Calculated properties

- Sn2Ge2SSe3 in Pm, 4 + 4 superlattice: r²SCAN+rVV10 mean bond length at the Ge site for 3-fold coordination 2.553 Å, mean bond length at the Sn site for 3-fold coordination 2.717 Å